Simulation summary

When a film of SiC₂N₄(100) on monoclinic HfO₂(111̄) is calculated with r2SCAN+rVV10, the minimum distance across the interface d_min is 1.63 Å. When a film of Mo(110) on YScO₃(001), fit 2 is calculated with r2SCAN+rVV10, the minimum distance across the interface d_min is 2.21 Å and the interface dipole potential step ΔV is 1.92 eV.